{"compound": "La2N2S", "space_group": "C2/c", "method": "r²SCAN", "volume of the conventional unit cell [Å³]": 383.0, "number of atoms in the cell": 20}
{"compound": "Al3GaSb2As2", "space_group": "Amm2", "method": "SCAN", "volume of the conventional unit cell (16 atoms) [Å³]": 414.2, "volume per atom [Å³]": 25.89}
{"compound": "Ni2BaAs2", "space_group": "C2/m", "method": "PET-OMAD-S (machine-learned potential)", "volume of the conventional unit cell (Z = 2) [Å³]": 194.1}
{"compound": "Zr3MgAs", "space_group": "Pm-3m", "method": "HSE", "volume of the conventional unit cell (5 atoms) [Å³]": 125.4}